DFT results

Task: estimate the r2SCAN meta-GGA result for hexagonal rubidium calcium carbonate fluoride [#189].
Answer: no 1.565 and refractive index nc (E ∥ c) 1.456

Q: What does r2SCAN meta-GGA give for Bi2Cu2O2SeS [P4mm]?
A: The no is 3.514 and the refractive index nc (E ∥ c) is 3.271.